With r2SCAN meta-GGA, we obtain for intermetallic ScTc2Be9 [P6_3/mmc, hexagonal] a resistivity times mean free path along worst axis of 23.2 ×10⁻¹⁶ Ω m².